Crystal	Symmetry	Functional	Result
Ru<sub>2</sub>IrNi	P-6m2	r2SCAN+rVV10	unit cell volume (Z = 1) 52.19 Å³
Hf<sub>5</sub>TiIn<sub>2</sub>	C222	PBEsol	unit cell volume 328.7 Å³; number of formula units Z 2
NbNi<sub>3</sub>	Fmmm	r2SCAN	conventional cell volume (Z = 4) 192.8 Å³; volume per atom 12.05 Å³
ZnGeN<sub>2</sub>	P2<sub>1</sub>/c	MACE-MPA-0 (machine-learned potential)	volume of the conventional unit cell 199.0 Å³; number of formula units Z 4; volume per atom 12.44 Å³
CoMnV<sub>4</sub>O<sub>12</sub>	C2	r2SCAN+U	volume of the conventional unit cell (36 atoms) 493.2 Å³
Sn<sub>2</sub>GeSb	Cm	PET-MAD-S 1.6 (machine-learned potential)	cell volume 208.2 Å³; number of atoms in the cell 8; volume per atom 26.02 Å³
La2MgMoO6	P-1	r2SCAN+U	volume of the unit cell (10 atoms) 126.8 Å³
BaMnRuH<sub>6</sub>	Cc	r2SCAN	unit cell volume (36 atoms) 411.5 Å³
Sc3BiO	Pm-3m	vdW-DF2	unit cell volume 98.04 Å³; number of atoms in the cell 5; volume per atom 19.61 Å³
MgZn2	C2/c	PBEsol	conventional cell volume (12 atoms) 193.3 Å³
Ru<sub>4</sub>Co<sub>3</sub>Ir<sub>5</sub>	C2	PBEsol	unit cell volume (24 atoms) 309.1 Å³
Cs<sub>2</sub>CdSiSe<sub>4</sub>	Pca2<sub>1</sub>	r2SCAN+rVV10	cell volume 2071 Å³; number of atoms in the cell 64
NbV<sub>3</sub>Se<sub>8</sub>	C2/m	PET-OMat-S (machine-learned potential)	cell volume (24 atoms) 487.4 Å³
GeCl2	R-3	r2SCAN+rVV10	cell volume V (hexagonal axes) 750.1 Å³; number of atoms in the cell 27
AuCu<sub>7</sub>In<sub>4</sub>	P-3m1	AM05	unit cell volume 181.0 Å³; number of formula units Z 1
Y<sub>4</sub>Sc<sub>2</sub>InBN<sub>8</sub>	Pm	PBE	cell volume 226.7 Å³; number of formula units Z 1
ScSiB	I4<sub>1</sub>md	PBEsol	unit cell volume 151.0 Å³; number of atoms in the cell 12
Co4S5F3	Imm2	PBE	cell volume 338.0 Å³; number of atoms in the cell 24; volume per atom 14.08 Å³
Rb2CdF2Cl2	I4/mmm	PET-MAD-S 1.6+D3(BJ) (machine-learned potential)	unit cell volume (Z = 2) 325.4 Å³; volume per atom 23.24 Å³
fluorite-type Al<sub>2</sub>Cu	-	SevenNet-0 (machine-learned potential)	volume of the conventional unit cell (12 atoms) 191.9 Å³; volume per atom 15.99 Å³
ScBN<sub>2</sub>	C2/m	LDA	volume of the unit cell 213.6 Å³; number of atoms in the cell 24
ZnGa<sub>2</sub>SiAs<sub>4</sub>	I-42m	PBEsol	unit cell volume 352.4 Å³; number of atoms in the cell 16; volume per atom 22.02 Å³
Zr<sub>2</sub>MoC	P-6m2	r2SCAN	unit-cell volume (Z = 2) 134.4 Å³
V<sub>3</sub>ZnN<sub>2</sub>	P6<sub>3</sub>/mmc	r2SCAN	cell volume V 126.9 Å³; number of formula units Z 2; volume per atom 10.58 Å³